## TaPtGa (F-43m)
r2SCAN results
remark: doubtful
hole mass (harmonic mean over directions): 0.494 m_e

## Al2SbAs (P-4m2), temp. 600 K
r2SCAN+rVV10 results
median free path (heat carriers): 130 nm
median speed (heat carriers): 2.6 km/s
median lifetime (heat carriers): 49 ps

## La4Cu3Au (Pmm2)
r2SCAN results
states at the Fermi level per eV per atom of its element (La 5d): 1.04
states at the Fermi level per eV per atom of its element (La 4f): 0.11
states at the Fermi level per eV per atom of its element (Cu 3d): 0.066
states at the Fermi level per eV per atom of its element (Au 5d): 0.057

## In4TeS3 (Pm)
LDA results
computed widest gap near the Fermi level: 0.943 eV
computed gap between filled and empty levels: 0.943 eV